| Crystal | Space group | System | Method | Remark | Result |
|---|---|---|---|---|---|
| Pb6HgCl12 | R-3 | - | r²SCAN+rVV10 | - | electric field gradient (EFG) Vzz at lead nuclei 7.34 ×10²¹ V/m²; EFG asymmetry parameter η at the Pb site 0.96 |
| ScC | Pnma | dilute Te solute | r2SCAN | - | enthalpy of solution of Te substituting for C 2.97 eV; E_sol(Te_C) at the solubility limit 4.98 eV; misfit volume of substitutional tellurium on the carbon sublattice 22.1 Å3 |
| MoTeSe | P63mc | - | r²SCAN+rVV10 | - | shear modulus G 32.9 GPa; elastic modulus 79.6 GPa; Poisson ratio 0.21; volumetric mass density 7.29 g/cm³; incompressibility K 37.7 GPa; universal elastic anisotropy index 2.5 |
| Ca3MgRh | C2/m | - | r2SCAN | - | ΔHf -0.21 eV atom⁻¹ |
| Mg2Pt3Pd8 | P-1 | neutral Pt_Pd defect (next to 2 Mg, 8 Pd and 2 Pt), supercell size: 26 atoms, reference: pure elements | MACE-MPA-0 (machine-learned potential) | - | formation energy E_f -0.03 eV |
| WO(P2O7) | Pnma | electron carriers | HSE06+SOC | - | Seebeck coefficient S at T = 600 K and doping concentration 1e+18 cm⁻³ -757 μV/K; Seebeck coefficient S at T = 600 K and doping concentration 1e+19 cm⁻³ -558 μV/K; Seebeck coefficient S at T = 600 K and doping concentration 1e+20 cm⁻³ -360 μV/K; Seebeck coefficient S at T = 600 K and doping concentration 1e+21 cm⁻³ -156 μV/K |
| Mn2Fe9Co | P-6m2 | -3% uniaxial strain along [0001] | PBEsol | doubtful | highest spin magnetic moment among all atomic sites 0.000 μB; strain-induced change in total energy 17.46 meV atom⁻¹; σ_uniaxial (tensile > 0) -18.91 GPa |
| C15 ZrCo2 | - | - | r2SCAN | - | calculated energy band gap 0.00 eV |
| Cd5TeS4 | I-4m2 | - | HSE06 | - | V/N 27.3 Å³ per atom |
| CsGaO2 | Pbca | temperature: 300 | Boltzmann equation in PET-MAD, on a structure that the potential relaxed and DFT didn't | - | mean relative phonon linewidth at 300 K (BTE, machine-learning potential) 9.45 % |
| AgGaSnSe4 | I-4 | at T = 300 K | r²SCAN+rVV10 | - | frequency at 50% cumulative lattice thermal conductivity for 100 nm grains 31 cm^-1; frequency at 90% cumulative lattice thermal conductivity for 100 nm grains 65 cm^-1 |
| FeSe2 (iron diselenide) | Pa-3 | p-type carriers | HSE06+SOC | - | Seebeck coefficient S at T = 900 K and doping concentration 1e+18 cm⁻³ 862 μV/K; Seebeck coefficient S at T = 900 K and doping concentration 1e+19 cm⁻³ 667 μV/K; Seebeck coefficient S at T = 900 K and doping concentration 1e+20 cm⁻³ 470 μV/K; Seebeck coefficient S at T = 900 K and doping concentration 1e+21 cm⁻³ 277 μV/K |
| ordered Cs1.5Rb0.5KAs | P3m1 | - | PBEsol | - | V/N 41.9 Å³ per atom |
| Zn3InAlO6 | R3m | - | r2SCAN | - | highest principal lattice thermal conductivity (LTC) at 300 K from an r2SCAN phonon BTE calculation 30.55 W/m-K; r2SCAN lattice thermal conductivity to linear CTE ratio κL/α at 300 K 4.91 MW/m |
| β-gallium sesquioxide | C2/m | (v_Ga–Al_Ga) defect complex | HSE06 | Al_Ga–v_Ga(+1) can rearrange into a lower defect; Al_Ga–v_Ga can rearrange into a lower defect; v_Ga(+2) can rearrange into a lower defect; the host may rearrange around v_Ga(+2); v_Ga can rearrange into a lower defect | binding energy of the complex (Fermi level at the host's own trapped hole's level, > 0 is attractive) -1.00 eV |
| Ga7Se10 | R32 | v_Se defect, position 9d, fractional coordinates 0.59, 0, 0, growth limit with the lowest E_form for this defect | r²SCAN+rVV10 with HSE06 band edges | further charges may be stable | defect formation energy ΔHD,q (q = 0, EF = EV) 1.53 eV; defect formation energy ΔHD,q (q = -1, EF = EV) 2.98 eV; defect formation energy ΔHD,q (q = -2, EF = EV) 4.82 eV |
| Sr4RhH7 | C2/m | - | r2SCAN | - | Rh–H nearest-neighbor distance 1.70 Å; Sr–H nearest-neighbor distance 2.48 Å |
| K2Co(SeO4)2·2H2O | P-1 | - | r²SCAN+U | - | root mean square displacement (RMSD) of O along the crystallographic a axis at 298 K 0.130 Å; r.m.s. amplitude of vibration of oxygen parallel to the b axis at 298 K 0.138 Å; √⟨u_c²⟩ of O at 298 K 0.147 Å |
| DyMoB4 | Pbam | - | HSE06 | - | ratio of a-axis electrical conductivity to relaxation time at 300 K without doping 0.00032 ×10¹⁸ per Ω m s; ratio of a-axis electrical conductivity to relaxation time at 600 K without doping 0.11 ×10¹⁸ per Ω m s; ratio of a-axis electrical conductivity to relaxation time at 900 K without doping 0.93 ×10¹⁸ per Ω m s; relaxation-time-normalized electrical conductivity of the undoped crystal parallel to the b axis at 300 K 0.00017 ×10¹⁸ per Ω m s; relaxation-time-normalized electrical conductivity of the undoped crystal parallel to the b axis at 600 K 0.063 ×10¹⁸ per Ω m s; relaxation-time-normalized electrical conductivity of the undoped crystal parallel to the b axis at 900 K 0.56 ×10¹⁸ per Ω m s |
| Cr2Ir3Zn | P4/mmm | - | r2SCAN | - | R(450 nm) 59 %; R(550 nm) 62 %; R(633 nm) 64 %; R(650 nm) 65 % |
| Gd7YO12 | I212121 | - | r2SCAN | - | NV (300 K) 2.6e+20 per cm³; separation of the two highest valence bands in the VBM spin channel 0.00 eV; depth of the opposite-spin valence-band top below the VBM 0.11 eV |
| Pd4Pt4Sn | I4/mmm | - | r2SCAN | - | incompressibility 215 GPa |
| ordered BeCd0.5Zn0.5Se2 | R3m | - | r2SCAN | - | static relative permittivity 9.1 |
| Mn6CoRu | Cmmm | - | r2SCAN | metallic, and in good metals electrons carry most of the heat | B/G 1.55; P-wave velocity VP 5.38 km/s; S-wave velocity VS 3.17 km/s; average elastic wave velocity vm 3.51 km/s; Debye characteristic temperature 440 K; minimum lattice thermal conductivity κ_min 1.2 W/m-K |